Simulation summary

[r2SCAN] CuSeS [P213, #198]: average Bader charge of Cu = 0.61 e, average Bader charge of Se = -0.11 e, average Bader charge of S = -0.50 e
[r2SCAN] PtRh6Ni [P4/mmm, #123]: average Bader charge of Ni = 0.28 e, average Bader charge of Rh = 0.00 e, average Bader charge of Pt = -0.31 e
[r2SCAN] GaNa5O4 [Pbca, #61]: average Bader charge of Na = 0.85 e, average Bader charge of Ga = 1.75 e, average Bader charge of O = -1.50 e
[r²SCAN+rVV10] C8H9NO3 [P-1, #2]: average Bader charge of C = 0.49 e, average Bader charge of H = 0.12 e, average Bader charge of O = -1.22 e, average Bader charge of N = -1.33 e
[r2SCAN] WTeO6 [Fm-3m, #225]: average Bader charge of W = 3.28 e, average Bader charge of Te = 3.72 e, average Bader charge of O = -1.17 e
[r2SCAN] AlCa2Ge2 [P4/mbm, #127]: average Bader charge of Ca = 1.32 e, average Bader charge of Al = 0.49 e, average Bader charge of Ge = -1.56 e
[r2SCAN] InAu6Ba2Si [R-3m, #166]: average Bader charge of Ba = 1.40 e, average Bader charge of Au = -0.76 e, average Bader charge of In = 0.50 e, average Bader charge of Si = 1.26 e
[r2SCAN] Cr2ScB2 [I4/mmm, #139]: average Bader charge of Sc = 1.62 e, average Bader charge of Cr = 0.38 e, average Bader charge of B = -1.19 e